* BeHg3S4 (space group I-42m): GGA-PBEsol unit cell volume (16 atoms) 349.6 Å³